Calculated properties

compound	symmetry	functional	states at the Fermi level per eV per atom of its element (Ta 5d)	states at the Fermi level per eV per atom of its element (Co 3d)	states at the Fermi level per eV per atom of its element (P 3p)
Ta2Co3P	P63/mmc	r2SCAN	0.90	0.65	0.11